Calculated properties

When Nb₄RuTi₄ (space group Fmmm) is calculated with DFT-r2SCAN, the mean Bader charge on titanium atoms is 0.90 e, the mean Bader charge on niobium atoms is -0.35 e and the mean Bader charge on ruthenium atoms is -2.22 e.

We ran r2SCAN+rVV10 with HSE06 band edges on Bi vacancy in Bi3GaS6 (space group Cmc21) (site 8b at 0.19 0.4 0.07) (remark: further charges may be stable) and found that its ε(+3/+1) − Ev is 0.71 eV, its Ec − ε(+3/+1) is 1.43 eV, its ε(+1/-3) − Ev is 1.15 eV and its Ec − ε(+1/-3) is 0.99 eV.

We ran LAK on Pb₃S₄SeSn₂ (space group R3m) ((0001) biaxial strain, ε = +0.8%) and found that its theoretical energy gap is 0.47 eV.

When niobium arsenide (001) on a silver gallium selenide (110) substrate is calculated with r2SCAN+rVV10, the shortest interfacial contact distance is 2.68 Å.